Crystal & Space group & Theory & Remark & Result \\
\hline
HfTi2SiO8 & Imm2 & DFT (r2SCAN) & - & cell volume (Z = 2) 246.2 Å³ \\
Ti2NbO3 & P-62m & DFT (r2SCAN) & - & unit-cell volume (Z = 1) 64.32 Å³; volume per atom 10.72 Å³ \\
ZrTa4Ir5 & P4/mmm & DFT (r2SCAN) & - & cell volume V (10 atoms) 161.6 Å³ \\
AuCuNiSn & Pmm2 & PET-OMat-S (machine-learned potential) & - & conventional cell volume (Z = 2) 125.3 Å³ \\
Mg$_2$SiO$_4$ (dimagnesium silicate) & Fddd & DFT (PBEsol) & - & unit cell volume 585.6 Å³; number of formula units Z 8 \\
KBaP & F$\bar{4}$3m & DFT (r2SCAN) & - & unit cell volume 445.8 Å³; number of atoms in the cell 12; volume per atom 37.15 Å³ \\
BaPd(IO$_3$)$_4$ & P1 & DFT (PBEsol) & - & conventional cell volume (Z = 1) 290.9 Å³; volume per atom 16.16 Å³ \\
Ca$_6$SiGeN$_2$ & Fm$\bar{3}$m & DFT (PBEsol) & - & unit cell volume 856.6 Å³; number of atoms in the cell 40; volume per atom 21.41 Å³ \\
LaTh2H6 & I4/mmm & DFT (r2SCAN) & - & unit-cell volume 253.8 Å³; number of formula units Z 2 \\
TlPb$_2$ & P6/mmm & DFT (PBE) & - & unit cell volume (3 atoms) 96.09 Å³ \\
WNbV2O8 & Pmmm & MACE-MPA-0 (machine-learned potential) & doubtful: it relaxed to a cell whose proportions differ from the given one's by over 8% & cell volume V (12 atoms) 139.2 Å³; volume per atom 11.60 Å³ \\
Ba$_3$(O$_2$)$_4$ & C2/m & DFT (r2SCAN) & - & unit cell volume 375.3 Å³; number of atoms in the cell 22; volume per atom 17.06 Å³ \\
Mn2RuSbO6 & P1 & r²SCAN+U & - & volume of the conventional unit cell (Z = 1) 116.4 Å³ \\
Mg2SnZn2Te5 & I-4m2 & hybrid DFT (HSE06) & - & unit cell volume 677.8 Å³; number of formula units Z 2 \\
BiSb$_3$Te$_6$ & Pmc2$_1$ & r²SCAN+rVV10 & - & unit cell volume 680.0 Å³; number of atoms in the cell 20 \\
Ta2NbRh3 & P4/mmm & DFT (r2SCAN) & - & unit cell volume 93.72 Å³; number of atoms in the cell 6 \\
Pt$_2$Nb$_{14}$N$_{13}$ & P3m1 & DFT (r2SCAN) & - & cell volume V (29 atoms) 335.2 Å³ \\
Sr$_3$Pd$_3$Ga$_2$Sn & Ima2 & DFT (r2SCAN) & - & unit cell volume (36 atoms) 827.9 Å³; volume per atom 23.00 Å³ \\
BeSiAs$_2$ & Pna2$_1$ & HISS & - & unit cell volume 298.7 Å³; number of atoms in the cell 16 \\
Rb$_2$UPuSe$_6$ & Fm$\bar{3}$m & r²SCAN+rVV10 & - & unit cell volume (40 atoms) 1281 Å³; volume per atom 32.02 Å³ \\
diamond-cubic Ge & Fd-3m & GFN1-xTB (tight binding) & - & cell volume V 195.1 Å³; number of atoms in the cell 8 \\
rock-salt germanium(II) selenide & Fm$\bar{3}$m & MS2 & - & volume of the unit cell (8 atoms) 172.9 Å³; volume per atom 21.61 Å³ \\
TlHg$_2$SbTe$_4$ & C2 & r²SCAN+rVV10 & - & unit cell volume (Z = 4) 1089 Å³ \\
GeSi$_2$ & P$\bar{3}$m1 & WC & - & cell volume 125.8 Å³; number of formula units Z 2 \\
Ni2(TeO3)Cl2 & P21/m & r²SCAN+U+rVV10 & - & unit-cell volume 257.6 Å³; number of atoms in the cell 16 \\
Eu$_3$WO$_6$(BO$_3$) & P6$_3$ & DFT (r2SCAN) & - & unit cell volume 343.3 Å³; number of formula units Z 2; volume per atom 12.26 Å³ \\
Sr$_2$Ag$_2$AsPO$_8$ & Amm2 & r²SCAN+D3(BJ) & - & cell volume (Z = 2) 404.3 Å³ \\
KTmS2 & R-3m & hybrid DFT (HSE06) & - & unit cell volume (hexagonal axes, Z = 3) 301.7 Å³ \\
fcc elemental rhodium & - & DFT (PBE) & - & volume of the unit cell (4 atoms) 56.15 Å³ \\
Hf$_2$Ni$_2$SiGe$_3$ & Amm2 & r²SCAN+rVV10 & - & unit cell volume (16 atoms) 243.2 Å³ \\
SnGe & P63/mmc & GFN1-xTB (tight binding) & - & unit cell volume 227.0 Å³; number of formula units Z 4 \\
HgPb2Sn3Te5Se & Cm & DFT (r2SCAN) & - & cell volume V (24 atoms) 766.1 Å³; volume per atom 31.92 Å³ \\